Computed values

| Formula | Space group | Functional | Plasma frequency [eV] | Rms Fermi velocity [×10⁵ m/s] | Resistivity times mean free path [×10⁻¹⁶ Ω m²] | Lowest plasma frequency [eV] | Highest plasma frequency [eV] | Resistivity times mean free path along best axis [×10⁻¹⁶ Ω m²] |
|---|---|---|---|---|---|---|---|---|
| BaSrGe3 | Cmmm | r²SCAN | 2.05 | 4.71 | 57.8 | 0.74 | 3.38 | 22.3 |
| CaNiIr2Al4 | R-3m | r²SCAN | 4.20 | 5.68 | 19.6 | 1.86 | 4.97 | 15.2 |
| ordered Fe3Ge0.5Si0.5 | P4/mmm | r²SCAN | 5.25 | 5.70 | 11.1 | 5.23 | 5.26 | 11.0 |
| Fe5PdPt6 | Cmmm | r²SCAN | 5.09 | 5.19 | 13.5 | 4.84 | 5.37 | 11.3 |